First-principles data

1. B substituting for Si at the Er3Si5(0001)/Si(111) interface, sheet concentration of 1.3×10¹⁴ atoms/cm²: r2SCAN (remark: another sort of site lies lower; an idealized interface; this method failed its lab check) shift of the electron barrier (doped less clean) 0.53 eV